Calculated properties

## tetragonal Ir1 Pd2 (I4/mmm, #139)
DFT (PBEsol) results
volume of the unit cell (6 atoms): 86.11 Å³

## hexagonal Cu1 In1 Zr1 (P63mc, #186)
SevenNet-l3i5 (machine-learned potential) results
remark: doubtful: it relaxed to a cell whose proportions differ from the given one's by over 8%
volume of the unit cell (Z = 2): 113.7 Å³

## orthorhombic Ba2 Cu3 O5 (Cmmm, #65)
MACE-MPA-0 (machine-learned potential) results
volume of the unit cell (Z = 2): 310.7 Å³

## hexagonal Cu2 Sc1 Sn3 (P6/mmm, #191)
DFT (PBEsol) results
volume of the unit cell: 127.7 Å³
number of formula units Z: 1
volume per atom: 21.28 Å³

## LuMn4Si2 (Cmmm)
r2SCAN meta-GGA results
volume of the unit cell: 210.7 Å³
number of atoms in the cell: 14

## hexagonal Bi4 C1 Mn6 (P63/mmc, #194)
DFT (PBE) results
volume of the unit cell (Z = 2): 409.2 Å³

## In4Se3S (P3m1)
PBE+D3(BJ) results
volume of the unit cell: 228.0 Å³
number of formula units Z: 1

## cubic N7 O1 Ti8 (Fm-3m, #225)
r2SCAN+rVV10 results
volume of the unit cell: 606.7 Å³
number of atoms in the cell: 64

## orthorhombic Co1 Cr1 Cu1 (Imm2, #44)
MACE-MPA-0 (machine-learned potential) results
remark: doubtful: it relaxed to a cell whose proportions differ from the given one's by over 8%
volume of the unit cell (6 atoms): 68.47 Å³

## paraelectric LiTaO3
SevenNet-l3i5 (machine-learned potential) results
volume of the unit cell (hexagonal axes, 30 atoms): 329.7 Å³

## rhombohedral ordered Cd0.75Hg0.25Te (R3m, #160)
PET-OMAD-S (machine-learned potential) results
volume of the unit cell (hexagonal axes, 24 atoms): 824.6 Å³

## tetragonal Cl1 H1 Y1 (P4/nmm, #129)
r2SCAN+rVV10 results
volume of the unit cell: 101.0 Å³
number of atoms in the cell: 6

## LiYbAg2P2 (P-3m1)
DFT (PBEsol) results
volume of the unit cell (6 atoms): 100.4 Å³

## monoclinic Li3 Na1 O4 (C2/m, #12)
SevenNet-l3i5 (machine-learned potential) results
volume of the unit cell: 328.1 Å³
number of formula units Z: 4
volume per atom: 10.25 Å³

## orthorhombic Ag2 K3 Na1 Te3 (Amm2, #38)
r2SCAN+D4 results
volume of the unit cell (Z = 2): 532.9 Å³
volume per atom: 29.60 Å³

## InGaSe3 (P-3m1)
optB86b-vdW results
volume of the unit cell (Z = 2): 259.9 Å³
volume per atom: 25.99 Å³